Crystal; Space group; Method; Result
hexagonal KS2Sc; P63/mmc, #194; r²SCAN+D3(BJ)+SOC; "cell volume V 180.3 Å³; number of formula units Z 2"
trigonal AsB4NP2; P3m1, #156; optPBE-vdW; "cell volume V (Z = 1) 88.28 Å³; volume per atom 11.04 Å³"
orthorhombic Ca2Cu; Pnma, #62; optB88-vdW; cell volume V (12 atoms) 352.3 Å³
monoclinic ordered SnSe0.25S0.75; Cm, #8; rVV10; cell volume V (16 atoms) 423.0 Å³
monoclinic Ag12Au5Cu; C2/m, #12; DFT (r2SCAN); cell volume V (36 atoms) 613.4 Å³
B20 CoSi; P213; MACE-MPA-0 (machine-learned potential); cell volume V (8 atoms) 85.90 Å³
tetragonal CoRhTi4; P4/mmm, #123; DFT (PBEsol); "cell volume V 85.58 Å³; number of formula units Z 1; volume per atom 14.26 Å³"
hexagonal AlHf3N2; P63/mmc, #194; DFT (r2SCAN); "cell volume V 170.9 Å³; number of atoms in the cell 12; volume per atom 14.24 Å³"
tetragonal AgTi2; I4/mmm, #139; DFT (PBEsol); "cell volume V 99.29 Å³; number of formula units Z 2"
trigonal C2N4Sr3Te; P-3m1, #164; DFT (r2SCAN); "cell volume V (Z = 1) 212.1 Å³; volume per atom 21.21 Å³"
orthorhombic HfSiTa; Fmmm, #69; DFT (PBE); "cell volume V 415.3 Å³; number of formula units Z 8"
tetragonal MgNbTi2; P4/mmm, #123; DFT (PBEsol); cell volume V (Z = 1) 72.20 Å³
trigonal I7Nb3Te; P3m1, #156; r²SCAN+D3(BJ); "cell volume V 354.6 Å³; number of atoms in the cell 11"
rhombohedral Mg2Pt3Si; R-3m, #166; DFT (r2SCAN); cell volume V (hexagonal axes, 18 atoms) 288.4 Å³
rhombohedral GeSi4Sn3; R3m, #160; DFT (PBE); "cell volume V (hexagonal axes) 636.4 Å³; number of formula units Z 3"
orthorhombic LiNd2O3; Pmmn, #59; DFT (r2SCAN); "cell volume V 175.0 Å³; number of formula units Z 2"
orthorhombic AlAs4In5Sb2; Pmm2, #25; TM; cell volume V (12 atoms) 349.3 Å³
tetragonal FeMnNi6; P4/mmm, #123; DFT (r2SCAN); "cell volume V (8 atoms) 88.00 Å³; volume per atom 11.00 Å³"
Cs3NbCl7; P4/mbm; r²SCAN+rVV10; "cell volume V 718.1 Å³; number of atoms in the cell 22"
Ga4AlBP6; Cm; DFT (PBEsol); "cell volume V 445.7 Å³; number of formula units Z 2"
rhombohedral HgPbSeTe; R3m, #160; PET-MAD-S 1.6 (machine-learned potential); "cell volume V (hexagonal axes) 349.2 Å³; number of formula units Z 3; volume per atom 29.10 Å³"
monoclinic MgPb7SSe7; Cm, #8; DFT (PBEsol); "cell volume V 867.1 Å³; number of atoms in the cell 32"
rhombohedral Sb2SeTe2; R-3m, #166; r²SCAN+D4; cell volume V (hexagonal axes, 30 atoms) 931.8 Å³
monoclinic O3S3V4; C2, #5; DFT (r2SCAN); "cell volume V 288.6 Å³; number of formula units Z 2; volume per atom 14.43 Å³"
hexagonal GaHf3N2; P63/mmc, #194; DFT (r2SCAN); cell volume V (Z = 2) 169.0 Å³
Fe2SnSi3; I4mm; DFT (r2SCAN); "cell volume V 171.5 Å³; number of formula units Z 2"
orthorhombic La4Ni2PdPt; Pmm2, #25; DFT (r2SCAN); cell volume V (Z = 1) 193.6 Å³
orthorhombic SSe2TeZn4; Amm2, #38; DFT (r2SCAN); "cell volume V 373.5 Å³; number of formula units Z 2"
tetragonal LuSbTe; P4/nmm, #129; DFT (r2SCAN); "cell volume V 162.8 Å³; number of formula units Z 2"
cubic Rh4Sb4Sr3; I-43m, #217; DFT (r2SCAN); "cell volume V (Z = 2) 535.5 Å³; volume per atom 24.34 Å³"
Pb3SnS4; P4/mmm; PET-OMAD-S (machine-learned potential); "cell volume V 201.7 Å³; number of atoms in the cell 8"
tetragonal AsBa2Bi3Pd4; I4mm, #107; DFT (PBEsol); cell volume V (20 atoms) 510.0 Å³